* Cs$_2$Pb$_2$NpS$_6$ (space group C2/m): r²SCAN+rVV10 energy above the convex hull 62 meV/atom, cohesive energy per atom 3.98 eV atom⁻¹, ρ 5.17 g/cm^3, formation enthalpy with spin-orbit coupling -1.121 eV atom⁻¹
* Cs$_2$BaHgSb$_2$ (space group Pmc2$_1$): r²SCAN+rVV10 energy above the convex hull 26 meV/atom, cohesive energy per atom 2.44 eV atom⁻¹, ρ 5.79 g/cm^3, formation enthalpy with spin-orbit coupling -0.767 eV atom⁻¹
* orthorhombic holmium orthoferrite: r²SCAN+U (remark: 4f levels left out) energy above the convex hull 0.0 meV/atom, ρ 8.01 g/cm^3, net magnetisation without the 4f contribution 0.00 μB per formula unit; vs expt.: density = 7.956 g/cm³ (single crystal, X-ray density, X-ray diffraction)
* thiospinel magnesium thiochromite: DFT (r2SCAN) energy above the convex hull 0.0 meV/atom, cohesive energy per atom 4.18 eV atom⁻¹, ρ 3.23 g/cm^3
* calcium carbonate (space group Pnma): DFT (r2SCAN) energy above the convex hull 13 meV/atom, cohesive energy per atom 6.06 eV atom⁻¹, ρ 2.68 g/cm^3; vs expt.: density = 2.92 g/cm³ (aragonite, powder); CaCO3 (R-3c): cohesive energy = 2849.3 kJ/mol (298.15 K, enthalpy of atomisation at 298 K)
* Sr2InAlO5 (space group Cmc21): DFT (r2SCAN) energy above the convex hull 66 meV/atom, cohesive energy per atom 5.41 eV atom⁻¹, ρ 5.31 g/cm^3
* Rb$_2$CoNpO$_6$ (space group I4/mmm): r²SCAN+U energy above the convex hull 108 meV/atom, ρ 6.01 g/cm^3, formation enthalpy with spin-orbit coupling -2.187 eV atom⁻¹
* RbBeSnCl$_5$ (space group C2/c): r²SCAN+rVV10 energy above the convex hull 75 meV/atom, cohesive energy per atom 3.48 eV atom⁻¹, ρ 2.84 g/cm^3, formation enthalpy with spin-orbit coupling -1.637 eV atom⁻¹